First-principles data

Ba2CdUS5 (Cmc21) | r²SCAN+rVV10 shifted to the HSE06 gap | refractive index na at 589 nm 2.67 | refractive index at 589 nm for light polarized along b 2.40 | refractive index along the c axis at 589 nm 2.35